Computed values

YZrNi4Al2 (P-6m2); PBEsol+DMFT; electronic specific heat coefficient C_el/T: 14.896 mJ/(mol K²)
Zr2VMnGe2 (P-4m2), (001) surface, 14.1 Å film; PBEsol+DMFT; electronic specific heat coefficient C_el/T: 31.590 mJ/(mol K²)
vanadium(V) sulfide (V2S5) (P21/m); PBEsol+DMFT; electronic specific heat coefficient C_el/T: 1.344 mJ/(mol K²)
Mo2IrNiSi2 (F-43m); PBEsol+DMFT; electronic specific heat coefficient C_el/T: 25.968 mJ/(mol K²)
cubic perovskite BaNbO3 (Pm-3m); PBEsol+DMFT; electronic specific heat coefficient C_el/T: 4.220 mJ/(mol K²)
CoPtCuAl5 (P4mm); PBEsol+DMFT; electronic specific heat coefficient C_el/T: 15.056 mJ/(mol K²)
FeB-type manganese monoboride (MnB), ε_biax = +2% in the (100) plane, all other strains zero; PBEsol+DMFT; electronic specific heat coefficient C_el/T: 25.40 mJ/(mol K²); vs experiment: unstrained MnB (Pnma): Sommerfeld coefficient = 5.48 mJ/(mol K²)
Rh2NiSn (Fm-3m), (110) surface plane, 8.6 Å slab; PBEsol+DMFT; electronic specific heat coefficient C_el/T: 32.620 mJ/(mol K²)
LaCoSn6 (P4/mmm); PBEsol+DMFT; electronic specific heat coefficient C_el/T: 18.696 mJ/(mol K²)
MoAlO2 (R-3m); PBEsol+DMFT; electronic specific heat coefficient C_el/T: 3.224 mJ/(mol K²)
LaY2Co2B2C3 (I4/mmm); PBEsol+DMFT; electronic specific heat coefficient C_el/T: 19.07 mJ/(mol K²)
RuCo4NiAl2 (R-3m); PBEsol+DMFT; electronic specific heat coefficient C_el/T: 116.96 mJ/(mol K²)
TaNbWSi6 (Fmm2), (100) surface plane, 4.6 Å slab; PBEsol+DMFT; electronic specific heat coefficient C_el/T: 14.769 mJ/(mol K²)
TiMo2Ru (F-43m), at 9 GPa; PBEsol+DMFT; electronic specific heat coefficient C_el/T: 5.200 mJ/(mol K²)
Ru2O5 (C2/m); PBEsol+DMFT; electronic specific heat coefficient C_el/T: 6.055 mJ/(mol K²)
VWMo2Si8 (Pmmm); PBEsol+DMFT; electronic specific heat coefficient C_el/T: 10.14 mJ/(mol K²)